Computed values

With r2SCAN, we obtain for La4CoSi (P-1) a magnetic moment of 0.0 μB/atom. Calculations on BiNiNpO6 (P-31c) with r2SCAN+U yield a magnetic moment of 0.0 μB/atom. Calculations on Ba2CuScO4 (P4/mmm) with r2SCAN+U yield a magnetic moment of 0.0 μB/atom. Calculations on Hf3Co6Al2In (Immm) with HSE06 yield a magnetic moment of 0.7 μB/atom. Calculations on RbK2UBr6 (R3) with r2SCAN+U yield a magnetic moment of 0.3 μB/atom. Calculations on ScAl19N18 (P3m1) with r2SCAN yield a magnetic moment of 0.0 μB/atom. With optB86b-vdW, we obtain for Sr2Pt (R-3m) a magnetic moment of 0.0 μB/atom. With r2SCAN+rVV10, we obtain for Ba2ZnBi2 (Ibam) a magnetic moment of 0.0 μB/atom. With r2SCAN, we obtain for CdP4 (P21/c) a magnetic moment of 0.0 μB/atom. With r2SCAN+U, we obtain for RbFeCl3 (C2/c) a magnetic moment of 0.0 μB/atom. Calculations on NaInSb3As (Pnma) with r2SCAN yield a magnetic moment of 0.0 μB/atom. With r2SCAN, we obtain for TaCrPt2 (P4/mmm) a magnetic moment of 0.6 μB/atom.